First-principles data

When PdAu2Zn7 (P3m1, #156) is calculated with r²SCAN, the bare plasma frequency ωpl is 7.25 eV, the square root of the mean-square Fermi velocity is 11.0 ×10⁵ m/s, the product of resistivity and mean free path is 10.6 ×10⁻¹⁶ Ω m², the ωp,min is 6.32 eV, the ωp,max is 7.67 eV and the ρλ product along the best axis is 9.73 ×10⁻¹⁶ Ω m².
We ran r²SCAN on BaCu2Au9 (I41/amd, #141) and found that its worst-axis ρ0λ is 21.7 ×10⁻¹⁶ Ω m².
When Ca2Pt3CuGa4 (P-4m2, #115) is calculated with r²SCAN, the mean Bader charge on calcium atoms is 1.46 e, the mean Bader charge on platinum atoms is -1.43 e, the mean Bader charge on copper atoms is -0.18 e and the mean Bader charge on gallium atoms is 0.39 e.
We ran r²SCAN on NiPt2Se4 (Fd-3m) and found that its −ε′/ε″ (633 nm) is 0.27, its solar absorptivity of the opaque material is 45 %, its light transmittance τv of a 10 nm layer is 31 % and its mean interband ε″ (800–2500 nm) is 29.
When CuHg2InTeS3 (P1, #1) is calculated with r²SCAN, the density ρ is 6.509 g/cm^3, the mean nearest-neighbour distance is 2.427 Å, the length of lattice vector a is 5.915 Å, the cell parameter along the b axis is 5.935 Å, the cell length c is 7.133 Å and the ⟨d⟩ from the In site to its 4 NNs is 2.576 Å.
We ran r²SCAN+rVV10 on cubic Au(111)/cubic ZnTe(110) (remark: this method failed a lab check: work of separation) and found that its interfacial work of separation is 0.870 J m⁻².
We ran r²SCAN on Dy3NiAlS7 (P63, #173) and found that its electron occupation of the 5d subshell per dysprosium atom is 1.8, its electron occupation of the 3d subshell per nickel atom is 8.5, its Ni 3d-band center vs. VBM (occupied states) is -2.24 eV, its electron occupation of the 3p subshell per aluminum atom is 1.6, its electron occupation of the 3p subshell per sulfur atom is 4.8 and its S 3p-band center vs. VBM (occupied states) is -2.52 eV.
We ran r²SCAN with HSE06 band edges on Al on Zn's site in ZnTa2O6 (P42/mnm) (in the growth that favours it most) and found that its E_f(q = +1, EF = E_VBM) is -3.08 eV and its E_f(q = -1, EF = E_VBM) is 5.12 eV.
We ran r²SCAN+U+rVV10 shifted to the HSE06 gap on TiCl3 (C2/c, #15) and found that its calculated E_onset − Eg is 0.08 eV, its direct absorption onset at α = 10 μm⁻¹ is 4.56 eV, its direct optical absorption coefficient α at λ = 589 nm is 0.00 per μm and its η_max of an ideal 0.5 μm thick solar cell (direct transitions only) is 7.3 %.
When Cu4HfS4 (I-42m) is calculated with r²SCAN, the elastic stiffness C11 is 131 GPa, the elastic stiffness C12 is 51.3 GPa, the elastic stiffness C13 is 61.4 GPa, the elastic stiffness C33 is 111 GPa, the elastic stiffness C44 is 35.6 GPa and the elastic stiffness C66 is 47.7 GPa.
When KIn2AcBr6 (R3, #146) is calculated with r²SCAN+rVV10, the volume per atom is 38 A^3/atom.
We ran r²SCAN+SOC on a neutral vacancy on the yttrium sublattice (VY) in Y2Ir4RhB4 (Fmmm, #69) (33-atom simulation cell) and found that its near-Fermi-level density of states (DOS, window half-width ≈ 0.4 eV) is 0.170 states/eV per atom.
We ran r²SCAN with spin–orbit coupling on electrons in CaAg2MgF6 (P21/c) and found that its thermoelectric power at 900 K and a carrier density of 1e+18 cm⁻³ is -552 μV K⁻¹, its thermoelectric power at 900 K and a carrier density of 1e+19 cm⁻³ is -355 μV K⁻¹ and its thermoelectric power at 900 K and a carrier density of 1e+20 cm⁻³ is -170 μV K⁻¹.
We ran r²SCAN on In12Ga6Bi (P-1, #2) and found that its worst-axis ρ0λ is 21.9 ×10⁻¹⁶ Ω m².
When CsLaO2 (R-3m, #166) is calculated with r²SCAN shifted to the HSE06 gap, the no(589 nm) is 1.97 and the refractive index along the c axis at 589 nm is 1.90.
When Hf3MoN3 (R3m, #160) is calculated with PBEsol+DMFT, the largest paramagnetic-state d-shell local moment at long times is 0.271 Bohr magnetons, the largest instantaneous d-electron local moment is 1.747 Bohr magnetons and the mass enhancement m*/m is 1.115.
When LaMg2NbN4 (Pmn21, #31) is calculated with r²SCAN, the root-mean-square displacement of niobium atoms along a at 298 K is 0.060 Å, the root-mean-square displacement of niobium atoms along b at 298 K is 0.068 Å, the root mean square atomic displacement (Nb, ∥ c, 298 K) is 0.072 Å, the root-mean-square displacement of nitrogen atoms along a at 298 K is 0.082 Å, the root-mean-square displacement of nitrogen atoms along b at 298 K is 0.087 Å and the root mean square atomic displacement (N, ∥ c, 298 K) is 0.091 Å.
We ran r²SCAN on K3LiCu2F9 (P-3m1) and found that its nearest-neighbour bond length d(Cu–F) is 1.91 Å, its nearest-neighbour bond length d(Li–F) is 2.05 Å and its nearest-neighbour bond length d(K–F) is 2.77 Å.
We ran r²SCAN on Ba2MnTeO6 (Fm-3m, #225) (-1.5% isotropic strain within the (001) plane) (remark: not the ground state) and found that its lowest optical-branch frequency at the BZ center (negative for an imaginary mode) is 99.81 cm⁻¹.
When La2Co4MgZn (Amm2, #38) is calculated with HSE06, the calculated electronic band gap is 0.0 eV.
We ran SOGGA on a (111)-oriented surface of Sc6Ga2N (Fm-3m, #225) (slab thickness = 5.0 Å) and found that its calculated electronic band gap is 0.0 eV.
We ran r²SCAN+U on FeV(P2O7)2 (P1) and found that its elastic stiffness C11 is 159 GPa, its elastic stiffness C12 is 51.2 GPa, its elastic stiffness C13 is 35.7 GPa, its elastic stiffness C22 is 120 GPa, its elastic stiffness C23 is 63.9 GPa and its elastic stiffness C33 is 105 GPa.
When a (11-20)-oriented surface of RbCrSe2 (P-3m1, #164) (slab thickness = 5.7 Å) is calculated with mBEEF (remark: doubtful: it includes the strain energy of another functional's geometry), the surface energy per unit area is 0.5 J m⁻².
When TlCoGaF6 (C2, #5) is calculated with r²SCAN+U, the μ_0M_s is 0.24 T.